DFT results

r2SCAN+rVV10 gives C11H11ClFeSi [Cc] a Fe-site V_zz of 9.72 ×10²¹ V/m², an asymmetry parameter η of the Fe EFG tensor of 0.16, a Si-site V_zz of 6.70 ×10²¹ V/m², an asymmetry parameter η of the Si EFG tensor of 0.62, a Cl-site V_zz of 17.4 ×10²¹ V/m² and an asymmetry parameter η of the Cl EFG tensor of 0.03.
r2SCAN+rVV10 predicts that Nd2Te5 [Cmcm] has a modulus of elasticity in shear of 25.9 GPa, a Young's modulus (Y) of 66.0 GPa, a Poisson's coefficient ν of 0.27, a theoretical density of 7.08 g/cm3, a K of 45.9 GPa and an A^U of 1.1.
GGA-PBEsol gives MgZnSe2 [R3m] a formation energy per atom of -0.92 eV/atom.
r2SCAN+U+rVV10 gives Rb2MnBr4 [I4/mmm] a max. phonon frequency of 214 cm^-1, a highest Γ-point LO phonon wavenumber of 214 cm^-1, a phonon band center of 87 cm^-1, a first-moment Debye temperature of 168 K, a widest gap in the phonon density of states of 0 cm^-1 and a zero-point vibrational energy (ZPVE) of 16.3 meV/atom.